DFT results

crystal  space group  case  method  remark  result  expt.
tetragonal FeCo₂PdN  P4/mmm, no. 123  +3.38% [110]/[001] shear strain  r2SCAN  -  lowest optical phonon at the zone centre (negative if imaginary) 152.6 cm⁻¹  -
GeSi2  P-3m1  at 1.5 GPa  r2SCAN  -  lowest optical phonon at the zone centre (negative if imaginary) 79.25 cm⁻¹; mean lattice thermal conductivity at 300 K 83.41 W/(m K); lattice thermal conductivity across the c axis at 300 K 90.28 W/(m K); lattice thermal conductivity along the c axis at 300 K 69.66 W/(m K); mean lattice thermal conductivity at 300 K with a single isotope of each element 96.77 W/(m K)  -
orthorhombic Sr₂OIBr  Ima2, no. 46  +1.5% biaxial strain parallel to (100)  r2SCAN  -  lowest optical phonon at the zone centre (negative if imaginary) 32.95 cm⁻¹; mean electronic relative permittivity 3.340; long-wavelength refractive index (mean over directions) 1.828  -
Sr2AgAuO4  C2/m  +1% biaxial strain in the (100) plane  LDA  -  lowest optical phonon at the zone centre (negative if imaginary) 64.27 cm⁻¹  -
monoclinic Sc₄AsSb₂Bi  P2/m, no. 10  -1.2% biaxial strain parallel to (001)  PET-OMAD-S (machine-learned potential)  -  lowest optical phonon at the zone centre (negative if imaginary) 60.63 cm⁻¹  -
Zr3AuN  Pm-3m  -  MACE-MPA-0 (machine-learned potential)  -  lowest optical phonon at the zone centre (negative if imaginary) 70.75 cm⁻¹  -
zinc-blende BeS  -  +2% strain applied along the [001] axis  r2SCAN  -  lowest optical phonon at the zone centre (negative if imaginary) 546.5 cm⁻¹  -
hexagonal SrAu₃Ga₂  P6/mmm, no. 191  -  PBEsol  -  lowest optical phonon at the zone centre (negative if imaginary) 32.40 cm⁻¹  -
orthorhombic FeCoPt  Pnma, no. 62  -  PBEsol  -  lowest optical phonon at the zone centre (negative if imaginary) 64.40 cm⁻¹  -
Ag2HgSnSSe3  Cm  -  PET-OMAD-S (machine-learned potential)  -  lowest optical phonon at the zone centre (negative if imaginary) 23.15 cm⁻¹  -
LaLu3N2Se2F2  Cm  +1% biaxial strain in the (010) plane, other dimensions held  PBEsol  -  lowest optical phonon at the zone centre (negative if imaginary) 63.35 cm⁻¹; mean electronic relative permittivity 6.197; long-wavelength refractive index (mean over directions) 2.489  -
trigonal WMoC  P3̄m1, no. 164  -  PET-MAD-S 1.6 (machine-learned potential)  -  lowest optical phonon at the zone centre (negative if imaginary) 65.18 cm⁻¹  -
hexagonal MoN  P6₃/mmc, no. 194  +1.2% biaxial strain parallel to (112̄0)  SevenNet-0 (machine-learned potential)  -  lowest optical phonon at the zone centre (negative if imaginary) 80.66 cm⁻¹  -
tetragonal MoCu₂Al  P4mm, no. 99  -  PBEsol  -  lowest optical phonon at the zone centre (negative if imaginary) 137.6 cm⁻¹; resistivity from phonons at 300 K (in the basal plane) 13.07 μΩ cm; resistivity from phonons at 300 K (along c) 19.31 μΩ cm; electron-phonon coupling constant λ 0.382; electrons' mean free path at 300 K 9.165 nm  -
Cs4TlF5  I4  -  r2SCAN  -  lowest optical phonon at the zone centre (negative if imaginary) 31.58 cm⁻¹; mean electronic relative permittivity 2.515; long-wavelength refractive index (mean over directions) 1.586; birefringence (extraordinary less ordinary index) 0.002  -
Mg4RhAg  P4/mmm  at 3 GPa  PBEsol  -  lowest optical phonon at the zone centre (negative if imaginary) 72.68 cm⁻¹  -
monoclinic Ag₂NaInBr₄  P2/m, no. 10  -  r2SCAN  -  lowest optical phonon at the zone centre (negative if imaginary) 25.52 cm⁻¹  -
ScGaN2  Cm  -  PET-OMAD-S (machine-learned potential)  -  lowest optical phonon at the zone centre (negative if imaginary) 131.7 cm⁻¹  -
Na2CsNbO4  I-42m  -  BLYP+D3(BJ)  -  lowest optical phonon at the zone centre (negative if imaginary) 93.40 cm⁻¹; mean electronic relative permittivity 2.966; long-wavelength refractive index (mean over directions) 1.722; birefringence (extraordinary less ordinary index) 0.015  -
tetragonal Ta₃W₂Ti  P4/mmm, no. 123  -  EAM (force field)  -  lowest optical phonon at the zone centre (negative if imaginary) 79.98 cm⁻¹  -
ScInN2  Pmma  -  PBEsol  -  lowest optical phonon at the zone centre (negative if imaginary) 63.22 cm⁻¹  -
Li2HgSnSeTe3  Cm  +1.6% uniaxial strain along [010]  PBEsol  -  lowest optical phonon at the zone centre (negative if imaginary) 31.00 cm⁻¹  -
orthorhombic Nb₅Ni  Cmmm, no. 65  +1% biaxial strain parallel to (001)  PBEsol  -  lowest optical phonon at the zone centre (negative if imaginary) 99.70 cm⁻¹  -
monoclinic Au₃Tl₂InO₆  C2/m, no. 12  -  MACE-MPA-0 (machine-learned potential)  -  lowest optical phonon at the zone centre (negative if imaginary) 23.79 cm⁻¹  -
Y4P3Sb  Cmmm  -  r2SCAN  -  lowest optical phonon at the zone centre (negative if imaginary) 96.53 cm⁻¹  -
tetragonal CaCo₂Si₂N  I4/mmm, no. 139  -  HSE06  -  lowest optical phonon at the zone centre (negative if imaginary) 153.0 cm⁻¹  -
triclinic Na₂YAuI₅Br  P1, no. 1  -  r2SCAN  -  lowest optical phonon at the zone centre (negative if imaginary) 26.67 cm⁻¹  -
Nb2O5  C2/m  +3% uniaxial strain along [001], other dimensions held  PBEsol  -  lowest optical phonon at the zone centre (negative if imaginary) 103.2 cm⁻¹; mean electronic relative permittivity 4.205; long-wavelength refractive index (mean over directions) 2.050  unstrained Nb2O5 (B, C2/c): refractive index = 2.64 (at 632.8 nm)
Au3Ag4  Immm  +3.6% uniaxial strain along [010]  MACE-MPA-0 (machine-learned potential)  -  lowest optical phonon at the zone centre (negative if imaginary) 27.41 cm⁻¹  -
tetragonal KMgBi  P4/nmm, no. 129  2 GPa  LDA  -  lowest optical phonon at the zone centre (negative if imaginary) 56.54 cm⁻¹  -
cubic He  Pm3̄n, no. 223  -  rVV10  doubtful: two programs disagree under rVV10  lowest optical phonon at the zone centre (negative if imaginary) -28.76 cm⁻¹  -
Al2PSb  P3m1  +3% biaxial strain in the (0001) plane  r2SCAN  -  lowest optical phonon at the zone centre (negative if imaginary) 77.10 cm⁻¹  -